Ba2PdSe (No. 63)
functional: r²SCAN+rVV10
shear elastic modulus: 19.1 GPa
Young's modulus E: 48.6 GPa
ν: 0.27
mass density: 5.70 g/cm3
inverse volume compressibility: 34.4 GPa
Ranganathan–Ostoja-Starzewski anisotropy index: 0.63

BNi8V2 (No. 71)
functional: r²SCAN
magnon bandwidth: 80 meV

chalcopyrite BCuSe2, copper self-interstitial (Cu_i)
functional: r²SCAN with HSE06 band edges
zero-phonon line (ZPL) for hole capture at q = -1: 1.62 eV
relaxation energy for hole capture in charge state -1: 0.21 eV
mean phonon energy Eph for capture of a hole by the -1 charge state: 50 meV
classical activation barrier to radiationless hole capture at a centre of charge -1: 2.34 eV
photoluminescence peak energy for radiative recombination of a valence-band hole with the defect in charge state -1: 1.41 eV
photoluminescence linewidth at 300 K for recombination of a valence-band hole with the defect in charge state -1: 0.28 eV

AlIn3N6Sc2 (No. 156), +2.4% biaxial strain parallel to (0001)
functional: GGA-PBEsol
E_strain: 17.20 meV atom⁻¹
mean in-plane stress (negative in compression): 9.980 GPa